Computed values

TlSe-type TlInS₂ (I4/mcm); DD-RSH-CAM with spin-orbit coupling; calculated smallest vertical gap relative to the band gap E_g, both from DD-RSH-CAM 0.00 eV